{"formula": "Au2In4Pd", "sg": "R-3m", "xc": "DFT-HSE06", "density of states within about 0.2 eV of the Fermi level [states/eV per atom]": 0.364}